We ran HSEsol on AlNi3Pt4 (I4/mmm, #139) (remark: doubtful: the cell and its end members may not have kept one structure) and found that its mixing energy relative to NiPt and AlPt in the P4/mmm structure is -85.61 meV/atom.